r²SCAN predicts that SmAg2Si2 [I4/mmm] has an ε″ (interband, 0.5 eV) of 26, an ε″ (interband, 0.75 eV) of 34, an ε″ (interband, 1 eV) of 27, an ε″ (interband, 1.25 eV) of 20, an ε″ (interband, 1.5 eV) of 19 and an ε″ (interband, 2 eV) of 14.
GFN1-xTB (tight binding) gives a nitrogen-on-selenium substitution (NSe) (site 4 of 8) in WTiMo2Se8 [Cm] (1 out of 16) (remark: doubtful: this method may have relaxed the cell to another structure than the given one) an electronic density of states near the Fermi level (within about 0.4 eV) of 0.491 states/eV per atom.